DFT results

Pt-Ga-Al compound Pt₈GaAl₂ [No. 71] by r²SCAN => N(EF) including spin-orbit coupling 0.43 per eV per atom
Ta7Mo [I4/mmm], +1.5% biaxial strain in the (001) plane, other dimensions held by r²SCAN => density of states within about 0.2 eV of the Fermi energy 1.178 states/eV per atom, strain energy per atom 10.34 meV atom⁻¹, mean in-plane stress (negative in compression) 6.227 GPa
silver scandium sulfide AgScS₂ [No. 164], phosphorus substituting for sulfur (P_S), in the growth limit that most favours this defect by r2SCAN with HSE06 band edges => defect formation enthalpy with the Fermi energy at midgap 2.15 eV
CaSc2O4 [Fd-3m], Cl on O's site, in the growth that favours it most by r2SCAN with HSE06 band edges (remark: further charges may be stable) => energy of formation for net charge +1 with the electron chemical potential at the VBM -3.30 eV